{"compound": "orthorhombic Sc2ZrIr3", "space_group": "Cmmm", "method": "DFT (r2SCAN)", "σ_abs/V for a small spherical nanoparticle in water at λ = 400–700 nm [μm²/μm³]": 16, "σ_abs/V for a small spherical nanoparticle in water at λ = 700–1350 nm [μm²/μm³]": 4.4}